| Formula | Symmetry | Theory | Result |
|---|---|---|---|
| ZrNb2C2 | R-3m | DFT-r2SCAN | unit cell volume (hexagonal axes, 30 atoms) 411.6 Å³ |
| GaAl2Zr | I4/mmm | DFT-PBEsol | unit cell volume (Z = 2) 137.8 Å³; volume per atom 17.23 Å³ |
| FeTe2O5Br | P2_1/c | r2SCAN+U+rVV10 | unit cell volume (Z = 8) 1193 Å³; volume per atom 16.57 Å³ |
| Pb2CaCs3Cl9 | P-3m1 | r2SCAN+rVV10 | unit cell volume 510.9 Å³; number of formula units Z 1 |